Calculated properties

Sr2RhIrAl4 in Amm2
functional: DFT (r2SCAN)
Fermi-level DOS projected onto Sr 4d orbitals (per eV per Sr atom): 0.37
Fermi-level DOS projected onto Rh 4d orbitals (per eV per Rh atom): 0.36
Fermi-level DOS projected onto Ir 5d orbitals (per eV per Ir atom): 0.40
Fermi-level DOS projected onto Al 3p orbitals (per eV per Al atom): 0.42